Calculations on Mg3O7C2 (space group No. 121) with DFT (r2SCAN) yield a V/N of 13.2 Å^3/atom.
With DFT (r2SCAN), we obtain for CrZrMg2 (space group No. 12) a V/N of 20.4 Å^3/atom.
Calculations on MgBa2SeO6 (space group No. 225) with hybrid DFT (HSE06) yield a V/N of 12.5 Å^3/atom.
With DFT (r2SCAN), we obtain for V5NbTl2O16 (space group No. 11) a V/N of 14.3 Å^3/atom.